Calculated properties

Formula & Symmetry & System & Method & Remark & Result & expt. \\
\hline
Cu2Cr3AsS8 & R-3m & neutral V_Cr, 28-atom cell & r2SCAN & - & density of states within about 0.4 eV of the Fermi level 0.416 states/eV per atom; spin polarisation near the Fermi level 27.82 %; net spin moment of the cell 10.45 μB; largest spin moment on one atom 2.767 μB & - \\
FeB-type YPt(210) & Pnma & - & r2SCAN & - & work function 3.39 eV & - \\
Th2CdZnAs2N2(11-20) & R3m & against: TiO2 & r²SCAN+rVV10 & a learned potential puts a cut that couldn't be used 0.36 J/m² lower & surface semilocal ionisation energy 3.95 eV; surface semilocal electron affinity 3.15 eV & - \\
CuAuIn & Imma & - & PET-OMat-S (machine-learned potential) & - & lowest optical phonon at the zone centre (negative if imaginary) -29.59 cm⁻¹ & - \\
Sc6ZrS8 & Fm-3m & - & r2SCAN & - & plasma frequency 4.39 eV; rms Fermi velocity 5.30 ×10⁵ m/s; resistivity times mean free path 14.8 ×10⁻¹⁶ Ω m² & - \\
BaTaSe3 & P63/mmc & - & r²SCAN, from the Fermi surface & - & mean plasma frequency 2.29 eV & - \\
Ca2PtZn4Ga3 & P-4m2 & - & r2SCAN & - & mean Bader charge (Ca) 1.42 e; mean Bader charge (Pt) -1.17 e; mean Bader charge (Zn) -0.14 e; mean Bader charge (Ga) -0.37 e & - \\
AgBr & P63/mmc & - & r²SCAN+rVV10 & - & density 6.56 g/cm³; energy above competing phases 6 meV/atom; cohesive energy 2.76 eV/atom & AgBr (Fm-3m): cohesive energy 119 kcal/mol (six-coordinate structure); AgBr (bromyrite, Fm-3m): density 6.5 g/cm³ (calculated from X-ray cell) \\
zircon-type HfSiO4 & - & vacancy-mediated fluorine diffusion on the oxygen sublattice, 3+ charge state & HSE06 & The guest and the vacancy have formal charges of one sign, so they may repel, and be kept together only by the definition; The r2SCAN search in 324 sites also met a path whose top is at only about 1.7 eV & migration barrier (in all three dimensions) 2.53 eV; top of the highest hop in which the guest moves 2.50 eV & - \\
Au4Cu3 & I4/mmm & - & r2SCAN & - & bulk modulus 153 GPa & - \\
V2Br3Cl & C2/m & - & r²SCAN+U+rVV10 & - & electrons per atom (filled shells, V 3d) 3.7; band centre from the valence band top (filled shells, V 3d) -0.96 eV; electrons per atom (filled shells, Br 4p) 5.4; band centre from the valence band top (filled shells, Br 4p) -3.35 eV; electrons per atom (filled shells, Cl 3p) 5.5; band centre from the valence band top (filled shells, Cl 3p) -4.05 eV & - \\
HfTeSe & C2/m & at 600 K & r²SCAN+rVV10 & - & frequency below which heat is carried (50%) 35 cm-1; frequency below which heat is carried (90%) 87 cm-1 & - \\
HgAu2Se2 & C2/m & - & HSE06 & - & calculated band gap 2.06 eV & - \\
chalcostibite CuSbS2 & Pnma & - & r²SCAN+rVV10 shifted to the HSE06 gap & - & calculated onset above band gap 0.11 eV; onset of direct absorption at 10 per μm 2.38 eV; direct absorption at 589 nm 7.4 per μm; efficiency of an ideal solar cell 0.5 μm thick by direct absorption 26.4 % & - \\
ZnMnN & Cm & - & r2SCAN & - & states at the Fermi level 0.37 per eV per atom & - \\
La2Au3GaAl4 & P-4m2 & - & r2SCAN & - & colour CIELAB (L*) 77; colour CIELAB (a*) -3; colour CIELAB (b*) 0.00; colour CIELAB (C*) 3 & - \\
Ac2UO6 & Immm & - & r2SCAN & - & electrons per atom (filled shells, U 5f) 2.4; band centre from the valence band top (filled shells, U 5f) -1.66 eV; electrons per atom (filled shells, O 2p) 4.6; band centre from the valence band top (filled shells, O 2p) -1.87 eV & - \\
Nd3Ru2Ge2 & Pbcm & - & r2SCAN & - & electrons per atom (filled shells, Ge 4p) 2.9; band centre from the Fermi level (filled shells, Ge 4p) -2.58 eV & - \\
La12Co5Pt & C2/m & - & r²SCAN+rVV10 & - & magnetisation 0.025 T; spin polarisation at Fermi level 12 % & - \\
Sr2GeAl7 & P-4m2 & - & SevenNet-0 (machine-learned potential) & - & lowest optical phonon at the zone centre (negative if imaginary) 26.52 cm⁻¹ & - \\
single-layer MoSSe (S side down)/Zr(0001) interface & - & - & r²SCAN+rVV10 with HSE06 band edges & the sheet didn't stay whole; this method failed a lab check: a barrier's change between two contacts, against spectra & electron barrier 0.783 eV; hole barrier 1.16 eV & - \\
Zn2Ge2AsP3(11-1) & C2 & ZnGeAsP termination above ZnGeP2, from the bulk band edges & r2SCAN & - & surface electron affinity 4.01 eV & - \\
NbP & I41md & - & r2SCAN & - & magnetic moment 0.00 μB per atom & - \\
La2Pd2O5(100) covered by WSe2(0001) & - & - & r²SCAN+rVV10 & - & work of separation 0.441 J/m²; shortest distance across 2.90 Å; interface dipole 0.164 eV & - \\